Computed values

intermetallic NbPt2 (space group Immm, orthorhombic), (110) facet, top layer NbPt2, then NbPt2 / r²SCAN / surface formation energy 1.98 J/m²
silver cadmium gallium sulfide AgCd2GaS4 (space group Pmn21, orthorhombic), (120) facet / r2SCAN+rVV10 / surface formation energy 0.52 J/m²
SnICl (space group Pca21, orthorhombic), (120) facet / r2SCAN+rVV10 / surface formation energy 0.17 J/m²
titanium tantalum germanide Ti2TaGe2 (space group P4/mbm, tetragonal), (100) facet, 13.5 Å film / r²SCAN / surface formation energy 2.49 J/m²
intermetallic TiW4 (space group I4/m, tetragonal), (110) facet, 14.9 Å film / PET-MAD-S 1.6 (machine-learned potential) / surface formation energy 4.06 J/m²
intermetallic AcCoNi4 (space group P-6m2, hexagonal), (30-31) facet / PBEsol / surface formation energy 1.82 J/m²
strontium hafnium titanium oxide Sr24Hf5TiO36 (space group P-3, trigonal), (10-11) facet / r²SCAN / surface formation energy 1.08 J/m²
cubic V3Si, (310) facet / r²SCAN / surface formation energy 2.60 J/m²
orthorhombic RuTe2, (010) facet / r²SCAN / surface formation energy 1.03 J/m²
Bi4O9B2 (space group P21/c, monoclinic), (111) facet / r2SCAN+rVV10 / surface formation energy 0.77 J/m²
vanadium germanide V5Ge3 (space group I4/mcm, tetragonal), (110) facet, top layer half a layer of Ge, then 2 V / r²SCAN / surface formation energy 2.00 J/m²
GeS (space group Pmma, orthorhombic), (103) facet, top layer S, then Ge / r2SCAN+rVV10 / surface formation energy 0.29 J/m²
CdPo (space group F-43m, cubic), (100) facet / r²SCAN / surface formation energy 0.25 J/m²
CsK2Sb (space group Fm-3m), (100) surface / r2SCAN+rVV10 / surface formation energy 0.41 J/m²
potassium calcium yttrium telluride K2CaY2Te5 (space group R3m, rhombohedral), (10-17) facet / r2SCAN+rVV10 / surface formation energy 0.50 J/m²
sodium cobalt sulfide NaCo2S4 (space group Pm, monoclinic), (001) facet, no spin / r²SCAN / surface formation energy 0.34 J/m²